{"formula": "Ni7Si4P8", "sg": "C2/m", "xc": "DFT (PBE)", "total magnetization [μB per formula unit]": 0.00}
{"formula": "Rh2Pt", "sg": "Pnma, #62", "xc": "r2SCAN meta-GGA", "total magnetization [μB per formula unit]": 0.00}
{"formula": "K2As2P", "sg": "Fmmm, #69", "xc": "r2SCAN+rVV10", "total spin moment [μB per formula unit]": 0.00}
{"formula": "Ce3Te4", "sg": "I-43d", "xc": "r2SCAN meta-GGA", "remark": "the magnetic order is undecided", "total magnetic moment [μB per formula unit]": 3.99}
{"formula": "Co3Pt4Ni", "sg": "I4/mmm, #139", "xc": "DFT (PBEsol)", "magnetic moment [μB per formula unit]": 7.84}
{"formula": "KAlF4 (potassium tetrafluoroaluminate)", "sg": "P-62m, #189", "xc": "r2SCAN meta-GGA", "total magnetic moment [μB per formula unit]": 0.00}
{"formula": "wurtzite mercury selenide", "sg": "P63mc, #186", "xc": "r2SCAN meta-GGA", "magnetic moment [μB/formula unit]": 0.00}
{"formula": "Mn3C (trimanganese carbide)", "sg": "Pnma, #62", "xc": "r2SCAN meta-GGA", "remark": "the magnetic order is undecided", "net magnetic moment [μB/formula unit]": 2.7}
{"formula": "CsLuI4", "sg": "P2/c", "xc": "HSEsol", "net magnetic moment [μB per formula unit]": 0.00}
{"formula": "Eu2H3I", "sg": "P-3m1, #164", "xc": "r2SCAN meta-GGA", "net magnetic moment [μB/formula unit]": 14.00}
{"formula": "CaFe2S4", "sg": "I41/amd, #141", "xc": "revPBE", "total magnetic moment per formula unit [μB]": 0.00}
{"formula": "K2NaCoF6", "sg": "F-43m, #216", "xc": "PBE+U", "remark": "another spin order may be lower", "total magnetic moment per formula unit [μB]": 4.0}
{"formula": "Li2LaNpTe4", "sg": "P2/m, #10", "xc": "r2SCAN+rVV10", "total spin moment [μB/formula unit]": 0.00}
{"formula": "Ti2SiO6", "sg": "Pnma, #62", "xc": "r2SCAN+rVV10", "magnetic moment [μB per formula unit]": 0.00}
{"formula": "V2SiO5", "sg": "Cmc21, #36", "xc": "r2SCAN meta-GGA", "magnetic moment per formula unit [μB]": 0.00}
{"formula": "Ru3CoPt2Ni2", "sg": "Pmmm, #47", "xc": "DFT (PBEsol)", "remark": "another spin order may be lower", "total spin moment [μB/formula unit]": 2.52}